DFT results

With r2SCAN+U, we obtain for RbFeF3 (space group Cmmm, No. 65) a mean Bader basin volume (Rb) of 22.2 Å³, a mean Bader basin volume (Fe) of 9.4 Å³ and a mean Bader basin volume (F) of 13.7 Å³.
Calculations on TaMoSi2As2 (space group P4mm, No. 99) with PET-OMAD-S (machine-learned potential) yield a lowest optical phonon at the zone centre (negative if imaginary) of 114.7 cm⁻¹.
Calculations on LiAcUO5 (space group C2/c) with r2SCAN meta-GGA yield an energy above hull of 27 meV/atom, a cohesive energy of 6.38 eV/atom, a density of 7.62 g/cm³ and a formation energy with spin-orbit coupling of -3.317 eV/atom.
With r2SCAN+rVV10, we obtain for TlPt2S3 (space group R-3m, No. 166) an electron density of states mass of 1.2 m_e, an effective density of conduction states at 300 K of 3.1e+19 per cm³, a distance to the next conduction band of 0.14 eV, a hole mass of 0.77 m_e, a hole density of states mass of 1.6 m_e and an effective density of valence states at 300 K of 5.2e+19 per cm³.
Calculations on Tb2FeC4 (space group Ibam, No. 72) with r2SCAN meta-GGA yield a nearest neighbours (C–C) of 1.37 Å, a nearest neighbours (Fe–C) of 1.91 Å and a nearest neighbours (Tb–C) of 2.41 Å.
Calculations on K2UTeO7 (space group P2_1/c, No. 14) with r2SCAN meta-GGA yield an electrons per atom (filled shells, K 3p) of 6.0, a band centre from the valence band top (filled shells, K 3p) of -11.61 eV, an electrons per atom (filled shells, U 6d) of 1.7, a band centre from the valence band top (filled shells, U 6d) of -3.36 eV, an electrons per atom (filled shells, U 5f) of 2.5 and a band centre from the valence band top (filled shells, U 5f) of -1.93 eV.
Calculations on sillenite Bi12GeO20 with r2SCAN meta-GGA yield an electronic permittivity of 5.68, an ionic permittivity of 31.8, a refractive index of 2.38, a birefringence of 0.000, a reflectance below the gap of 0.167 and an electronic polarisability of 77.0 Å³ per formula unit. As measured, it has a refractive index of 2.6 (single crystal, at 633 nm).
With r2SCAN meta-GGA, we obtain for Ti2MnCo3 (space group P63/mmc) a volume of 13 Å³/atom.
With r2SCAN+rVV10 with HSE06 band edges, we obtain for F-43m ZnTe(100) on I-42m Cu2CdGeTe4(001) a valence offset (film less substrate) of 0.194 eV and a conduction offset (film less substrate) of 1.70 eV.
Calculations on Ag on As's site in K2AgAs3Se6 (space group P21/c) (site 4e at 0.28 0.09 0.66) with r2SCAN+rVV10 with HSE06 band edges yield a zero phonon line (hole capture at charge -2) of 1.08 eV, a relaxation energy (hole capture at charge -2) of 0.20 eV, a mean phonon energy (hole capture at charge -2) of 16 meV, a lower bound on the Huang Rhys factor (hole capture at charge -2) of 12.4, a classical barrier to nonradiative capture (hole capture at charge -2) of 0.98 eV and an emission peak if radiative (hole capture at charge -2) of 0.88 eV.
Calculations on free carriers (electrons) in matlockite-type BaHBr with HSE06 with spin–orbit coupling yield a highest power factor over relaxation time (300 K) of 3.1 ×10¹⁰ W/(m K² s), a highest power factor over relaxation time (600 K) of 8.8 ×10¹⁰ W/(m K² s) and a highest power factor over relaxation time (900 K) of 16 ×10¹⁰ W/(m K² s).
Calculations on Cd2(HF2)(PF6)F2 (space group P-1, No. 2) with r2SCAN meta-GGA yield an energy above hull of 22 meV/atom, a cohesive energy of 3.67 eV/atom and a density of 4.79 g/cm³.
Calculations on Mn4FeC2 (space group C2, No. 5) with r2SCAN meta-GGA yield a bulk modulus of 130 GPa.
With DFT (PBEsol), we obtain for Mn2Rh2Sb (space group P4/nmm, No. 129) a net magnetic moment of 0.0 μB/atom.
Calculations on a P atom occupying a N lattice site in Ge3N4 (space group P31c, No. 159) (crystallographic site 6c, frac. coords. [0.0, 0.68, 0.04]) with r2SCAN with HSE06 band edges (remark: further charges may be stable) yield a zero phonon line (electron capture at charge +2) of 3.07 eV, a relaxation energy (electron capture at charge +2) of 2.04 eV, a mean phonon energy (electron capture at charge +2) of 36 meV, a lower bound on the Huang Rhys factor (electron capture at charge +2) of 56.9, a classical barrier to nonradiative capture (electron capture at charge +2) of 0.13 eV and an emission peak if radiative (electron capture at charge +2) of 1.04 eV.
With r2SCAN meta-GGA, we obtain for BaGaGeH (space group P3m1, No. 156) a rms displacement along one axis at 298 K (Ba) of 0.097 Å, a rms displacement along one axis at 298 K (Ga) of 0.092 Å, a rms displacement along one axis at 298 K (Ge) of 0.094 Å and a rms displacement along one axis at 298 K (H) of 0.152 Å.
With r2SCAN meta-GGA, we obtain for YNi2Ge (space group P63/mmc) a states at the Fermi level per eV per atom of its element (Y 4d) of 0.59, a states at the Fermi level per eV per atom of its element (Ni 3d) of 0.46, a states at the Fermi level per eV per atom of its element (Ge 4s) of 0.018 and a states at the Fermi level per eV per atom of its element (Ge 4p) of 0.47.
Calculations on Mo3PtGeSi3 (space group P4mm) with PET-MAD-S 1.6 (machine-learned potential) yield a formation energy of -0.2 eV/atom.
With r2SCAN meta-GGA, we obtain for NaCuH3 (space group P-1, No. 2) an electron density of states mass of 0.96 m_e, an effective density of conduction states at 300 K of 2.4e+19 per cm³, a distance to the next conduction band of 0.21 eV, a hole mass of 1.1 m_e, a hole density of states mass of 2.2 m_e and an effective density of valence states at 300 K of 8e+19 per cm³.
Calculations on Pd12PtCu6 (space group R-3, No. 148) with r2SCAN meta-GGA yield a volume of 14 Å³/atom.
With HSE06 hybrid DFT, we obtain for CdAl4As4Te (space group R3m, No. 160) a theoretical band gap of 1.4 eV.
With HSE06 hybrid DFT, we obtain for Ag3NpI2Br6 (space group C2/m) a theoretical band gap of 0.0 eV.
Calculations on RbBiMnF6 (space group P312) with r2SCAN+U yield a site moments (Mn) of 4.28 μB.
With r2SCAN meta-GGA, we obtain for La3Fe2Cu2Si4 (space group Immm, No. 71) a plasma frequency of 1.94 eV, a rms Fermi velocity of 2.38 ×10⁵ m/s, a resistivity times mean free path of 33.6 ×10⁻¹⁶ Ω m², a lowest plasma frequency of 1.43 eV, a highest plasma frequency of 2.29 eV and a resistivity times mean free path along best axis of 25.8 ×10⁻¹⁶ Ω m².